When YbNiIn2 (Cmcm) (-3% uniaxial strain along [010]) is calculated with DFT (r2SCAN), the distance from indium to the furthest atom in its first coordination sphere is 3.365 angstrom and the strain averaged over the two transverse directions is 0.838 %.
When In2SnGeGa2Se6 (Amm2) is calculated with DFT (r2SCAN), the distance from indium to the furthest atom in its first coordination sphere is 3.205 angstrom.